DFT results

When CS2 (Cmce) is calculated with HSE06+BSE, the binding energy of the first direct exciton is 2.844 eV and the energy of the first bright exciton is 3.430 eV.
When Sr2Ag2AsPO8 (Amm2) (+2% uniaxial strain along [010], other dimensions held) is calculated with HSE06+BSE, the binding energy of the first direct exciton is 0.873 eV and the n(589 nm) with excitonic effects is 1.861.
We ran HSE06+BSE on ScO2 (C2/m) (-1.2% biaxial strain in the (001) plane) and found that its binding energy of the first direct exciton is 0.792 eV, its energy of the first bright exciton is 4.571 eV and its n(589 nm) with excitonic effects is 2.209.
We ran HSE06+BSE on CFN (Pmmn) (at 1.5 GPa) and found that its binding energy of the first direct exciton is 2.998 eV, its energy of the first bright exciton is 4.490 eV and its n(589 nm) with excitonic effects is 1.554.
When dilithium disulfide (LiS) (I4/mmm) is calculated with G0W0+BSE, the binding energy of the first direct exciton is 0.955 eV, the energy of the first bright exciton is 2.928 eV and the n(589 nm) with excitonic effects is 1.989.
When SrLa2SnO6 (R3) is calculated with HSE06+BSE (remark: doubtful), the binding energy of the first direct exciton is 0.517 eV, the energy of the first bright exciton is 4.937 eV and the n(589 nm) with excitonic effects is 2.067.
When MgSc2HfO6 (R3) is calculated with HSE06+BSE, the binding energy of the first direct exciton is 0.993 eV, the energy of the first bright exciton is 5.437 eV and the n(589 nm) with excitonic effects is 2.104.
When scandium orthoaluminate (ScAlO3) (P2_1/m) (+3% equibiaxial strain in (100), other strain components zero) is calculated with HSE06+BSE, the binding energy of the first direct exciton is 1.373 eV, the energy of the first bright exciton is 5.254 eV and the n(589 nm) with excitonic effects is 1.941.
When hafnium(IV) oxide (HfO2) (I4_1/amd) (lattice parameters set to AmO2 values) is calculated with HSE06+BSE, the binding energy of the first direct exciton is 0.634 eV, the energy of the first bright exciton is 4.969 eV and the n(589 nm) with excitonic effects is 2.096. In the lab, unstrained HfO2 (phase not stated) shows a refractive index of 2.122 (at 589 nm).
When KTlZn2F6 (Fm-3m) is calculated with HSE06+BSE, the binding energy of the first direct exciton is 1.236 eV, the energy of the first bright exciton is 5.438 eV and the n(589 nm) with excitonic effects is 1.801.
When silicon(IV) fluoride (SiF4) (I-43m) is calculated with HSE06+BSE, the binding energy of the first direct exciton is 3.701 eV, the energy of the first bright exciton is 8.155 eV and the n(589 nm) with excitonic effects is 1.338.
We ran HSE06+BSE on lanthanum orthovanadate (LaVO4) (I4_1/a) (at p = 1.5 GPa) (remark: doubtful) and found that its binding energy of the first direct exciton is 1.240 eV, its energy of the first bright exciton is 3.913 eV and its n(589 nm) with excitonic effects is 2.254.